{"formula": "non-crystalline Ti–Hf–Nb–Al (51 at.% Ti, 26 at.% Hf, 18 at.% Nb and 5 at.% Al)", "xc": "r2SCAN meta-GGA", "remark": "a learned potential made the glass", "mass density [g/cc]": 7.875, "mean coordination number": 12.243, "average nearest-neighbor bond length [angstrom]": 2.975, "energy of formation [eV/atom]": 0.095}
{"formula": "monoclinic K4Pb2Bi3Sb", "sg": "Cm", "xc": "DFT (PBEsol)", "E_f [eV/atom]": -0.2}
{"formula": "monoclinic LaCuTeSe", "sg": "P21/c", "xc": "r²SCAN+rVV10 and r²SCAN", "Fröhlich α (electrons)": 0.713, "electron polaron binding energy [meV]": 14, "e⁻ polaron eff. mass [m₀]": 0.39, "Fröhlich polaron coupling constant for holes": 0.686, "binding energy of the hole polaron [meV]": 14, "m_pol (holes) [m₀]": 0.37}
{"formula": "orthorhombic Ca5Cu2Sn5", "sg": "Immm", "xc": "r2SCAN meta-GGA", "B_0 [GPa]": 50}